GeIrS₄ in C2/m; r2SCAN+rVV10; net magnetic moment of the monolayer 0.70 μB per formula unit; layer thickness d (between outermost atomic centres) 2.65 angstrom; interlayer distance in the bulk crystal 5.38 angstrom; min. interlayer contact length 3.36 angstrom
ordered Mg₁.₅Hg₀.₅Pt in P4/mmm; DFT (r2SCAN); CIE 1976 lightness 89; colour parameter a* 1; b* 5; C* (CIELAB color) 5
Be₃In₂O₄ in Cmm2; DFT (r2SCAN); mass density 5.19 g/cm3; formation energy with respect to competing phases 61 meV per atom; atomisation energy per atom 5.33 eV per atom; DOS at the Fermi level 0.07 per eV per atom
AsCaHfP in R3m; DFT (r2SCAN); size of the Hf NMR quadrupolar coupling CQ 349 MHz; highest nuclear quadrupole resonance frequency of hafnium 74.9 MHz; EFG tensor eigenvalue Vzz for As -1.70 ×10²¹ V/m²; EFG asymmetry parameter η at the As site 0.00; size of the As NMR quadrupolar coupling CQ 12.8 MHz; highest nuclear quadrupole resonance frequency of arsenic 6.38 MHz
BaNb₂O₈Ti in P3̄m1; DFT (PBEsol); min. optical phonon freq. at Γ (imag. as negative) -38.15 1/cm; orientationally averaged electronic relative permittivity εr,∞ 4.228; polarization-averaged long-wavelength refractive index 2.056; birefringence (ne − no) -0.074
Pm-3m CsBr(110) on F-43m InP(110); r2SCAN+rVV10 with HSE06 band edges; valence band offset Ev(CsBr) − Ev(InP) -2.15 eV; conduction band offset Ec(CsBr) − Ec(InP) 2.03 eV
NiPt in Pmmn; DFT (r2SCAN); PDOS(EF) of nickel 3d orbitals per eV per atom of Ni 1.40; PDOS(EF) of platinum 5d orbitals per eV per atom of Pt 0.66
CuLa₂MnO₈Sr₂ in C2/m; DFT (r2SCAN); avg. spin mag. moment per Cu (own + induced) 0.64 Bohr magnetons; avg. spin mag. moment per Mn (own + induced) 2.99 Bohr magnetons
CaLu₂N₈O₂₄ in I4̄, (100) surface plane; DFT (r2SCAN) (remark: perhaps lowered by a distortion); surface energy σ 0.14 J m-2
HfZrMnSi2 in C2/m; DFT (r2SCAN); stiffness coefficient c11 236 GPa; stiffness coefficient c12 87.8 GPa; stiffness coefficient c13 75.4 GPa; stiffness coefficient c22 209 GPa; stiffness coefficient c23 90.6 GPa; stiffness coefficient c33 293 GPa
SbScTe₃ in Pnma, antimony antisite on the tellurium site (SbTe), Wyckoff 4c, x = 0.29, y = 0.25, z = 0.21, in the chemical potential limit that most favors the defect; r2SCAN+rVV10 with HSE06 band edges; formation energy (charge 0, Fermi level at VBM) 0.92 eV; formation energy (charge -1, Fermi level at VBM) 1.09 eV
tetragonal Mo₂N(001)/tetragonal RuO₂(100) interface; r2SCAN+rVV10; work of separation 3.56 J m-2; shortest interatomic distance across the interface 1.88 angstrom; work function difference (Mo₂N minus RuO₂) -2.06 eV